Sr2CaS3 (Immm) by r²SCAN+rVV10 → distance to the next valence band 0.00 eV
garnet-type Ca3Rh2Ge3O12 by DFT (r2SCAN) → distance to the next valence band 0.00 eV
Bi3Mg2Sb3O14 (R-3m) by DFT (r2SCAN) → distance to the next valence band 0.10 eV
edenharterite (TlPbAs3S6) by DFT (r2SCAN) → distance to the next valence band 0.00 eV
TlPb2TaO6 (C2/m) by DFT (r2SCAN) → distance to the next valence band 0.30 eV
C6H9N3O5S (Cc) by r²SCAN+rVV10 → distance to the next valence band 0.00 eV
Ba2HfO4 (I4/mmm) by DFT (r2SCAN) → distance to the next valence band 0.23 eV
C7H5ClN4O (P21/c) by r²SCAN+rVV10 → distance to the next valence band 0.00 eV
Na3AlBr6 (Cmc21) by r²SCAN+rVV10 → distance to the next valence band 0.05 eV
NaZnHP2O7 (P-1) by DFT (r2SCAN) → distance to the next valence band 0.00 eV
RbNbH2Cl8 (P-1) by r²SCAN+rVV10 → distance to the next valence band 0.01 eV
Cs3AlTe3 (P21/c) by r²SCAN+rVV10 → distance to the next valence band 0.00 eV